First-principles data

r2SCAN, harmonic, at constant volume predicts that Nd2Pt8Si (neodymium platinum silicide) (Amm2, No. 38) has a harmonic vibrational heat capacity at 298 K calculated with r2SCAN of 262 J/(mol K). r2SCAN, harmonic, at constant volume predicts that CoSb2-type IrN2 has a harmonic vibrational heat capacity at 298 K calculated with r2SCAN of 44.7 J/(mol K). r2SCAN+rVV10, harmonic, at constant volume gives Ti2ZnN MAX phase a harmonic vibrational heat capacity at 298 K calculated with r2SCAN of 80.8 J/(mol K). r2SCAN, harmonic, at constant volume gives pyrochlore Y2Hf2O7 (Fd-3m, No. 227) a harmonic vibrational heat capacity at 298 K calculated with r2SCAN of 218 J/(mol K).